Computed values

Cr4Cu3O12 (Im-3) was studied in r2SCAN+U, where its unit-cell volume (Z = 2) equals 365.2 Å³ and its volume per atom equals 9.610 Å³. KP2N3F2 (P31m) was studied in DFT-r2SCAN, where its conventional cell volume equals 108.6 Å³, its number of atoms in the cell equals 8 and its volume per atom equals 13.57 Å³. Cu2O (cuprous oxide) (R-3m) was studied in PBE+D3, where its volume of the conventional unit cell (hexagonal axes, 18 atoms) equals 360.5 Å³ and its volume per atom equals 20.03 Å³. GaNi (P213) was studied in DFT-PBE, where its unit cell volume (8 atoms) equals 101.9 Å³. Within rev-vdW-DF2, Ag4Pd4Ge (I4/mmm) is found to have a unit cell volume of 287.0 Å³ and a number of atoms in the cell of 18. Ge3Pb3C2 (Pmm2) was studied in DFT (LDA), where its conventional cell volume (Z = 1) equals 163.6 Å³ and its volume per atom equals 20.45 Å³. TmAu2 (I4/mmm) was studied in SevenNet-l3i5 (machine-learned potential), where its volume of the unit cell equals 123.9 Å³ and its number of atoms in the cell equals 6. CaSc3Mg2 (P-6m2) was studied in r2SCAN+rVV10, where its unit cell volume (Z = 1) equals 159.0 Å³. Within SOGGA11, Al3Rh (Cmcm) is found to have a volume of the unit cell of 248.3 Å³ and a number of formula units Z of 4. ordered FeAsSb0.75P0.25 (Cm) was studied in MS0, where its conventional cell volume equals 390.8 Å³ and its number of atoms in the cell equals 24. Within DFT-PBEsol, Eu2SiN2O2 (P-3m1) is found to have a cell volume V of 109.5 Å³, a number of atoms in the cell of 7 and a volume per atom of 15.64 Å³. Os2GdGeSi (I4mm) was studied in DFT-r2SCAN, where its unit cell volume (10 atoms) equals 173.5 Å³. Bi2Mg6PN (Fm-3m) was studied in r2SCAN+rVV10, where its conventional cell volume (Z = 4) equals 790.8 Å³. Within DFT-r2SCAN, PbAgNaF6 (P42nm) is found to have a conventional cell volume of 287.5 Å³, a number of formula units Z of 2 and a volume per atom of 15.97 Å³. Within r2SCAN+SOC, Ga3NPSb (P3m1) is found to have a conventional cell volume (6 atoms) of 118.6 Å³ and a volume per atom of 19.76 Å³. NaAuO2 (sodium aurate) (C2/m) was studied in DFT-r2SCAN, where its unit cell volume (8 atoms) equals 106.7 Å³.